{"formula": "cubic Cr₂Ni", "sg": "Fd3̄m, cubic", "xc": "PET-OMat-S (machine-learned potential)", "formation energy [eV atom⁻¹]": 0.26}
{"formula": "orthorhombic MnCo₂Ir", "sg": "Pmmm, orthorhombic", "xc": "r²SCAN", "formation energy [eV atom⁻¹]": -0.21}
{"formula": "monoclinic selenious anhydride (SeO₂)", "sg": "C2/c, monoclinic", "measured": "SeO2 (P42/mbc): formation enthalpy -225.35 kJ/mol (298 K)", "xc": "revTPSS", "remark": "doubtful: it includes the strain energy of another functional's geometry", "formation energy [eV atom⁻¹]": -0.60}
{"formula": "monoclinic HfTi₂N₃", "sg": "C2/m, monoclinic", "xc": "r²SCAN", "formation energy [eV atom⁻¹]": -1.91}
{"formula": "monoclinic Rb₂Sb₄O₁₁", "sg": "C2/m, monoclinic", "xc": "HSE", "formation energy [eV atom⁻¹]": -1.52}
{"formula": "orthorhombic Rb₂Zn₅As₄", "sg": "Cmcm, orthorhombic", "xc": "r²SCAN", "formation energy [eV atom⁻¹]": -0.44}
{"formula": "orthorhombic Sr₃Au₁₁", "sg": "Immm, orthorhombic", "xc": "r²SCAN", "formation energy [eV atom⁻¹]": -0.56}
{"formula": "tetragonal MnRu₂In₃", "sg": "P4/mmm, tetragonal", "xc": "HSE", "remark": "doubtful: it includes the strain energy of another functional's geometry", "formation energy [eV atom⁻¹]": -0.02}
{"formula": "orthorhombic Cu₃AsSe₂S₂", "sg": "Cmm2, orthorhombic", "xc": "r2SCAN-L", "formation energy [eV atom⁻¹]": -0.20}
{"formula": "triclinic Na₃Mn₂P₃", "sg": "P1̄, triclinic", "xc": "r²SCAN", "formation energy [eV atom⁻¹]": -0.65}
{"formula": "monoclinic ordered Cs₀.₅Na₀.₅VSi₂O₆", "sg": "C2/m, monoclinic", "xc": "r2SCAN+U", "formation energy [eV atom⁻¹]": -2.83}
{"formula": "Ru2Ni3Ag", "sg": "P4/mmm", "xc": "vdW-DF-cx", "remark": "doubtful: it includes the strain energy of another functional's geometry", "formation energy [eV atom⁻¹]": 0.20}